With r²SCAN+D4, we obtain for ThNBr (thorium nitride bromide) (P4/nmm, No. 129) a net moment per formula unit of 0.00 μB. Calculations on Cd2Fe3Si (R-3m, No. 166) with LDA (remark: another spin order may be lower) yield a net magnetic moment of 6.10 μB/formula unit. Calculations on RhO(OH) (rhodium oxyhydroxide) (P212121, No. 19) with r²SCAN yield a magnetic moment of 0.00 μB/formula unit. With GGA-PBEsol, we obtain for CuNi (P-3m1, No. 164) a M_tot of 0.48 μB per formula unit. With GGA-PBEsol, we obtain for AuGeLi2 (F-43m, No. 216) a magnetic moment of 0.00 μB/formula unit. Calculations on HfO4Pb2 (Aea2, No. 41) with r²SCAN yield a net moment of 0.00 μB/formula unit. Calculations on Br4ClRbSr2 (I4/mcm, No. 140) with r²SCAN+rVV10 yield a magnetic moment per formula unit of 0.00 μB. With r²SCAN, we obtain for alpha-Bi2O2(SeO3) (Aem2) a M_tot per f.u. of 0.00 μ_B. Calculations on N6TaZr5 (C2/m, No. 12) with r²SCAN yield a magnetic moment of 0.00 μB per formula unit. With r²SCAN, we obtain for La2NiPt (Amm2) a total spin moment of 0.00 μB per formula unit. Calculations on AlNa3O8P2 (R3, No. 146) with GGA-PBEsol yield a magnetic moment per formula unit of 0.00 μB. Calculations on CFe3Pd (Pm-3m, No. 221) with optB86b-vdW+SOC yield a M_tot per f.u. of 7.11 μ_B. Calculations on AsHf2N2 (R-3m, No. 166) with vdW-DF3-opt2 yield a total spin moment of 0.00 μB/formula unit. With GGA-PBE, we obtain for Co2GeMn (Fm-3m, No. 225) a net magnetic moment of 5.01 μB per formula unit. With r²SCAN+rVV10, we obtain for AgBSiTe4 (I-4, No. 82) a total magnetic moment of 0.00 μB/formula unit. Calculations on LiRh3Co2O8 (R3m) with PBE+U (remark: another spin order may be lower) yield a net magnetic moment of 2.03 μB/formula unit.